Simulation summary

Task: estimate the DFT (r2SCAN) result for the nickel zinc silicide Ni2Zn3Si [Fd-3m].
Answer: heat capacity C_v at 50 K 37.8 J/(mol K), heat capacity C_v at 100 K 87.6 J/(mol K), heat capacity C_v at 200 K 126.6 J/(mol K), heat capacity C_v at 298 K 138.0 J/(mol K), heat capacity C_v at 600 K 146.4 J/(mol K) and heat capacity C_v at 1000 K 148.8 J/(mol K)